- intermetallic Y3Pd2 [R-3, #148]: r2SCAN conventional cell volume (hexagonal axes, Z = 9) 1104 Å³
- La2InAlH12 (lanthanum indium aluminum hydride) [R-3, #148]: r2SCAN cell volume V (hexagonal axes) 488.2 Å³, number of formula units Z 3
- Sc2Ni2Si (scandium nickel silicide) [Immm, #71]: HSE12s volume of the conventional unit cell 151.8 Å³, number of formula units Z 2
- MnCo3PbSn3 [R3]: MACE-MPA-0 (machine-learned potential) unit cell volume (hexagonal axes) 410.0 Å³, number of atoms in the cell 24